{"compound": "LaCo2CmO6", "space_group": "No. 26", "method": "r2SCAN+U", "volume of the conventional unit cell [Å³]": 220.8, "number of atoms in the cell": 20}
{"compound": "ZnSrSi", "space_group": "No. 194", "method": "DFT (r2SCAN)", "volume of the conventional unit cell [Å³]": 286.8, "number of atoms in the cell": 12}
{"compound": "θ-alumina", "method": "DFT (LDA)", "unit cell volume (20 atoms) [Å³]": 182.5, "volume per atom [Å³]": 9.124}
{"compound": "bismuth vanadate (BiVO4)", "space_group": "No. 12", "method": "SevenNet-l3i5 (machine-learned potential)", "unit cell volume [Å³]": 814.9, "number of atoms in the cell": 48}
{"compound": "InNi6", "space_group": "No. 148", "method": "PET-OMat-S (machine-learned potential)", "unit cell volume (hexagonal axes, Z = 3) [Å³]": 256.5}
{"compound": "K2RbP", "space_group": "No. 225", "method": "DFT-PBEsol", "unit cell volume [Å³]": 499.2, "number of atoms in the cell": 16}
{"compound": "AlPO4", "space_group": "P21", "method": "DFT-PBEsol", "conventional cell volume [Å³]": 190.8, "number of formula units Z": 2}
{"compound": "GaCoZr2", "space_group": "No. 11", "method": "r2SCAN+rVV10", "volume of the conventional unit cell (8 atoms) [Å³]": 142.1}
{"compound": "Cs4K2Ni2O7", "space_group": "P-1", "method": "r2SCAN+rVV10", "cell volume V [Å³]": 304.8, "number of formula units Z": 1}
{"compound": "PtPbS2Se2", "space_group": "No. 44", "method": "rev-vdW-DF2", "conventional cell volume (24 atoms) [Å³]": 622.7}
{"compound": "InSbSeTe2", "space_group": "R3m", "method": "MACE-MPA-0+D3(BJ) (machine-learned potential)", "cell volume V (hexagonal axes) [Å³]": 433.5, "number of atoms in the cell": 15}
{"compound": "Al2SbBi", "space_group": "R-3m", "method": "SOGGA", "unit cell volume (hexagonal axes) [Å³]": 287.3, "number of atoms in the cell": 12}